crystal, space group, theory, conventional cell volume [Å³], number of atoms in the cell
Nb8 Si1, "I4/mmm, #139", MACE-MPA-0 (machine-learned potential), 315.8, 18